{"compound": "glassy La-Y-Al-O-N (cation ratio La:Y:Al = 54:24:22, N/(N+O) = 0.39)", "method": "r2SCAN with HSE06's shift", "remark": "a learned potential made the glass", "theoretical band gap energy by the Tauc method [eV]": 3.06, "n at 633 nm": 2.279}
{"compound": "cubic intermetallic Ba2PdPtZn6", "space_group": "Fm-3m", "method": "r²SCAN", "imaginary part of the dielectric constant due to interband transitions at 0.5 eV": 11, "imaginary part of the dielectric constant due to interband transitions at 0.75 eV": 30, "imaginary part of the dielectric constant due to interband transitions at 1 eV": 7.2, "imaginary part of the dielectric constant due to interband transitions at 1.25 eV": 3.4, "imaginary part of the dielectric constant due to interband transitions at 1.5 eV": 6.4, "imaginary part of the dielectric constant due to interband transitions at 2 eV": 13}
{"compound": "tetragonal La2MoO6 (lanthanum molybdenum oxide)", "space_group": "I4_1/acd", "system": "Zr_La center, Δμ at the growth limit of lowest defect ΔHf", "method": "r2SCAN with HSE06 band edges", "remark": "further charges may be stable", "energy of formation for net charge +1 with the electron chemical potential at the VBM [eV]": -1.92, "energy of formation for net charge 0 with the electron chemical potential at the VBM [eV]": 1.04}
{"compound": "cubic SrAlO3 (strontium aluminum oxide)", "space_group": "Pm-3m", "system": "+3% [110]/[001] shear strain", "method": "WC", "frequency of the lowest Γ-point optical mode (negative values denote imaginary frequencies) [cm^-1]": 198.7}
{"compound": "tetragonal Pr2Fe2O3S2", "space_group": "I4/mmm", "method": "r²SCAN", "splitting between the top valence band and the next same-spin band [eV]": 0.16}
{"compound": "SrCa5Br12", "space_group": "C2/m", "method": "r2SCAN+rVV10", "Vzz(Sr) [×10²¹ V/m²]": 2.39, "Sr quadrupolar asymmetry parameter ηQ": 0.00, "absolute value of the nuclear quadrupole coupling constant of strontium [MHz]": 17.6, "Sr NQR frequency ν_NQR (highest line) [MHz]": 2.94}
{"compound": "Mo2N(001) [I4_1/amd]/AgScO2(01-12) [R-3m]", "method": "r2SCAN+rVV10", "shortest nearest-neighbour distance across the interface [Å]": 2.08, "interface dipole barrier [eV]": 0.249}
{"compound": "HfCoIrIn", "space_group": "F-43m", "method": "r²SCAN", "DOS at EF with SOC [per eV per atom]": 0.28}